[PBEsol+U] CaFeRaSe6Sr [F-43m] (remark: another spin order may be lower): magnetic moment = 3.74 μB per formula unit
[r2SCAN] Bi3Ca2F20K3Sr2 [I41/amd]: total spin moment = 0.00 μB/formula unit
[r²SCAN+rVV10] I2Mg [Pnnm]: total spin moment = 0.00 μB/formula unit
[r²SCAN+rVV10] MnO6SSr2 [Fm-3m] (remark: not the ground state): total magnetic moment = 5.0 μB per formula unit